tetragonal As2 La2 O2 Pd1 Ti1 in P-4m2 was studied in r²SCAN, where its heat of formation equals -2.28 eV/atom.

Within r²SCAN+U, triclinic Mo2 O13 V4 in P1 is found to have a closest V–O contact distance of 1.65 angstrom and a closest Mo–O contact distance of 1.73 angstrom.

Within r²SCAN with HSE06 band edges, a vacant Ba site (Vac_Ba) in orthorhombic Ba4 O10 Pt1 Ti2 in Cmce (Wyckoff site 8f, x = 0, y = 0.23, z = 0.1, optimal growth conditions for forming this defect) (remark: further charges may be stable) is found to have a formation energy ΔE_f with the Fermi level at the center of the bandgap of 0.80 eV.

Within r²SCAN+rVV10 shifted to the HSE06 gap, Ga2Te5 in Cc is found to have a calculated absorption edge offset above E_g of 0.11 eV, a direct-transition absorption onset at α = 10 × 10⁴ cm⁻¹ of 1.66 eV, a direct-transition absorption coefficient α(589 nm) of 24 per μm and a maximum theoretical PV efficiency for a 0.5-micrometer-thick absorber (direct absorption only) of 29.6 %.